| Formula | Space group | Case | Theory | Remark | Result | expt. |
|---|---|---|---|---|---|---|
| hexagonal Nb2GaN | P6_3/mmc, No. 194 | - | DFT-r2SCAN | - | density 8.10 g/cm³; energy above competing phases 82 meV/atom; cohesive energy 5.93 eV/atom; states at Fermi level 0.28 per eV per atom | - |
| MgPdCu | Imma | - | DFT-r2SCAN | - | density 7.00 g/cm³; energy above competing phases 112 meV/atom; cohesive energy 3.60 eV/atom; states at Fermi level 0.31 per eV per atom | - |
| orthorhombic Ag2CoScF7 | Imma, No. 74 | - | r2SCAN+U | - | density 4.88 g/cm³ | - |
| tetragonal NaYOs3Si3 | P4/nmm, No. 129 | - | DFT-r2SCAN | - | density 8.94 g/cm³; energy above competing phases 121 meV/atom; cohesive energy 5.91 eV/atom; states at Fermi level 0.47 per eV per atom | - |
| orthorhombic BiHf15Ti7IrO48 | Cmm2, No. 35 | - | r2SCANh | - | density 8.16 g/cm³ | - |
| Ti2SnO6 | I41/amd | - | r2SCAN+rVV10 | - | density 4.73 g/cm³; energy above competing phases 66 meV/atom; cohesive energy 6.22 eV/atom | - |
| Th3RuTe2 | C2/m | - | DFT-r2SCAN | - | density 9.45 g/cm³; energy above competing phases -16 meV/atom; cohesive energy 5.89 eV/atom; states at Fermi level 0.68 per eV per atom | - |
| rhombohedral MnHfCl6 | R-3, No. 148 | - | DFT-r2SCAN | - | density 3.801 g/cm³; mean distance to the nearest neighbour 2.467 Å; lattice constant a 6.277 Å; lattice constant c 17.14 Å; mean distance from the Cl site to its 2 nearest neighbours 2.496 Å | - |
| trigonal HgW2Se4 | P-3m1, No. 164 | - | r2SCAN+rVV10 | - | density 9.63 g/cm³; energy above competing phases 14 meV/atom; cohesive energy 4.54 eV/atom | - |
| rhombohedral La2Ge2Se | R-3m, No. 166 | - | r2SCAN+D4 | - | density 6.46 g/cm³; energy above competing phases 7 meV/atom; states at Fermi level 0.39 per eV per atom | - |
| OsGe | P213 | - | DFT-r2SCAN | - | density 14.78 g/cm³; mean distance to the nearest neighbour 2.438 Å; lattice constant a 4.907 Å; mean distance from the Ge site to its 4 nearest neighbours 2.467 Å | - |
| tetragonal Ag2BeSnS4 | I-42m, No. 121 | - | DFT-r2SCAN | - | density 4.63 g/cm³; energy above competing phases 36 meV/atom; cohesive energy 3.57 eV/atom | - |
| a-Al-Zr-O-N (cation ratio Al:Zr = 74:26, N/(N+O) = 0.41) | - | - | r2SCAN+rVV10 | a learned potential made the glass | density 3.898 g/cm³; Young's modulus 170.180 GPa; mean coordination of the cations 4.710; mean bond length 1.942 Å; formation energy -2.483 eV/atom | - |
| monoclinic ZrHfSe4 | C2/m, No. 12 | - | r2SCAN+rVV10 | - | density 6.375 g/cm³; mean distance to the nearest neighbour 2.673 Å; lattice constant a 14.01 Å; lattice constant b 3.769 Å; lattice constant c 6.530 Å; β of the conventional cell 117.8 ° | - |
| tetragonal Mg2GeTe4 | I-42m, No. 121 | - | DFT-HSE06 | - | density 4.240 g/cm³; mean distance to the nearest neighbour 2.650 Å; lattice constant a 6.615 Å; lattice constant c 11.31 Å; mean distance from the Mg site to its 4 nearest neighbours 2.805 Å | - |
| rhombohedral BSe | R-3m, No. 166 | - | r2SCAN+rVV10 | - | density 4.59 g/cm³; energy above competing phases 12 meV/atom; cohesive energy 4.73 eV/atom | - |
| orthorhombic La3TiO6 | Cmc2_1, No. 36 | - | r2SCAN+U | - | density 5.76 g/cm³; energy above competing phases 75 meV/atom | - |
| trigonal NbWSe2Te2 | P3m1, No. 156 | - | r2SCAN+rVV10 | - | density 7.962 g/cm³; mean distance to the nearest neighbour 2.633 Å; lattice constant a 3.493 Å; lattice constant c 13.62 Å; mean distance from the W site to its 6 nearest neighbours 2.643 Å | - |
| mooihoekite Cu9Fe9S16 | - | - | DFT-r2SCAN | - | density 4.44 g/cm³ | density = 4.37 g/cm³ (mooihoekite, calculated from unit cell, X-ray) |
| tetragonal Mo8Ir | I4/mmm, No. 139 | - | DFT-r2SCAN | - | density 11.35 g/cm³; mean distance to the nearest neighbour 2.699 Å; lattice constant a 9.398 Å; lattice constant c 3.181 Å; mean distance from the Mo site to its 8 nearest neighbours 2.724 Å | - |
| a-SnZnAlOx (Sn:Zn:Al = 54:29:17) | - | - | r2SCAN+rVV10 | a learned potential made the glass | density 5.940 g/cm³; Young's modulus 126.250 GPa; mean coordination of the cations 5.313; mean bond length 2.018 Å; formation energy -1.942 eV/atom | - |
| monoclinic Y6GaSe5 | C2/m, No. 12 | - | r2SCAN+rVV10 | - | density 5.72 g/cm³; energy above competing phases -5 meV/atom; cohesive energy 5.44 eV/atom; states at Fermi level 0.35 per eV per atom | - |
| FeCo4Ni8 | I4/m | - | DFT-r2SCAN | - | density 9.10 g/cm³; energy above competing phases 23 meV/atom; cohesive energy 4.71 eV/atom; states at Fermi level 0.67 per eV per atom | - |
| B1 ZnO | - | - | r2SCAN+D3(BJ) | - | density 7.034 g/cm³; mean distance to the nearest neighbour 2.126 Å; lattice constant a 4.251 Å; mean distance from the Zn site to its 2 nearest neighbours 2.126 Å | density = 6.91 g/cm³ (rock salt), a = 4.28 Å (NaCl type) |
| Gd2MoO5 | C2/m | - | DFT-r2SCAN | - | density 7.45 g/cm³; energy above competing phases 22 meV/atom; cohesive energy 6.65 eV/atom | - |
| tetragonal Sc5AlN6 | P4/mmm, No. 123 | - | DFT-r2SCAN | - | density 4.216 g/cm³; mean distance to the nearest neighbour 2.155 Å; lattice constant a 3.157 Å; lattice constant c 13.27 Å; mean distance from the Al site to its 6 nearest neighbours 2.173 Å | - |
| a-HfMgOx (Hf:Mg = 84:16) | - | - | r2SCAN+rVV10 | a learned potential made the glass | density 8.86 g/cm³ | - |
| orthorhombic ZrSnGeO6 | Pca2_1, No. 29 | - | r2SCAN+U+rVV10 | - | density 6.42 g/cm³ | - |
| cubic Hg4SeS3 | P-43m, No. 215 | - | r2SCAN+rVV10 | - | density 7.68 g/cm³; energy above competing phases 42 meV/atom; cohesive energy 2.07 eV/atom | - |
| MgIrF6 | R-3 | - | DFT-r2SCAN | - | density 5.51 g/cm³; energy above competing phases -58 meV/atom; cohesive energy 4.25 eV/atom | - |
| monoclinic Be2Zn4S2Te3Se | C2, No. 5 | - | DFT-r2SCAN | - | density 4.967 g/cm³; mean distance to the nearest neighbour 2.381 Å; lattice constant a 5.634 Å; lattice constant b 16.97 Å; lattice constant c 5.632 Å; β of the conventional cell 90.37 ° | - |
| Ni2BeAs2 | R3m | no spin | r2SCAN+rVV10 | - | density 6.86 g/cm³; cohesive energy 4.24 eV/atom; states at Fermi level 0.48 per eV per atom | - |